First-principles data

According to r2SCAN, CrNi6In (P4/mmm) has an average net Bader charge per Cr atom of 0.86 e, an average net Bader charge per Ni atom of -0.23 e and an average net Bader charge per In atom of 0.52 e.

According to PET-OMAD-S (machine-learned potential), a neutral missing Zn atom (14-fold site) in Ru<sub>4</sub>Zn<sub>2</sub>SnGe (P4/mmm, No. 123) (32-atom supercell, elemental reference states) has a formation energy of 2.1 eV.

At the r2SCAN level, HoCr<sub>2</sub>Al<sub>20</sub> (Fd-3m, No. 227) shows a minimum Cr–Al interatomic distance of 2.54 Å, a minimum Al–Al interatomic distance of 2.69 Å and a minimum Ho–Al interatomic distance of 3.10 Å.

At the r2SCAN level, the Au<sub>5</sub>Ga<sub>2</sub>Ge<sub>2</sub>(100) surface (C2/m, No. 12) (thickness t = 10.7 Å) shows a surface energy γ of 0.6 J m-2.

According to r2SCAN, VWCr2 (P4/mmm) has a N(E<sub>F</sub>) of 0.50 per eV per atom.

According to r2SCAN and r2SCAN+rVV10, Ba<sub>6</sub>ZrS<sub>8</sub> (Fm-3m, No. 225) has a static ε<sub>r</sub> of 13.

According to HSE06, Lu<sub>2</sub>SiS (R-3m, No. 166) has a lowest ω<sub>opt</sub>(Γ) (< 0 if imaginary) of 94.82 cm-1.

At the ωB97X level, Mg<sub>2</sub>Al<sub>2</sub>Te<sub>4</sub>Se (P-3m1, No. 164) (ε_[1-100] = +1%, uniaxial) shows a calculated energy band gap of 5.7 eV.